First-principles data

crystal; space group; case; method; remark; E_b of one added F atom [eV]
C1 Ti1 V3; Pnma; interstitial F atom; DFT-r2SCAN; with a doubt in its output; 3.50